DFT-HSE06 run on orthorhombic CsRbNiAs2 (Cmcm) finished: theoretical E_g^dir = 1.88 eV